| Crystal | Space group | Method | Result |
|---|---|---|---|
| Br2CsRb | P-3m1 | PBEsol | conventional cell volume 173.0 Å³; number of atoms in the cell 4; volume per atom 43.24 Å³ |
| KNbO2 | R3m | PET-OMat-S (machine-learned potential) | cell volume V (hexagonal axes, 12 atoms) 157.8 Å³ |
| F5Li2Rb3 | I4/mmm | r2SCAN | unit-cell volume 322.0 Å³; number of formula units Z 2 |
| CuGe2Zr | P4/nmm | r2SCAN | unit cell volume 131.9 Å³; number of formula units Z 2; volume per atom 16.49 Å³ |